First-principles data

Within r2SCAN+rVV10, the zirconium vanadium telluride ZrVTe₄ (P2/m) is found to have a V magnetic moment of 1.77 μ_B.
Within r2SCAN, Mn₂Fe₃Al₄ intermetallic (P3̄m1) is found to have a Mn magnetic moment of 3.29 μ_B.